Computed values

strained cells' levels (r2SCAN, without spin-orbit coupling) run on antiperovskite Ca3BiN [Pm-3m] finished: valence-band deformation potential = 2.3 eV
strained cells' levels (r2SCAN, without spin-orbit coupling) run on TaI2Br2 [Immm] finished: valence-band deformation potential = 1.2 eV
strained cells' levels (r2SCAN, without spin-orbit coupling) run on silver scandium selenide (AgScSe2) [P-3m1] finished: valence-band deformation potential = 2.1 eV
strained cells' levels (r2SCAN, without spin-orbit coupling) run on CuAu3Ga2Al2Te8 [P-4], temperature: 600, bands: hse06, carriers: holes, doping: 19 finished: valence-band deformation potential = 2.0 eV